DFT results

Crystal	Symmetry	Method	Result
catamarcaite (Cu6GeWS8)	-	DFT (r2SCAN)	unit cell volume 604.5 Å³; number of formula units Z 2
rhombohedral B3Al2P4As	R3m	DFT (PBEsol)	unit cell volume (hexagonal axes, 30 atoms) 452.1 Å³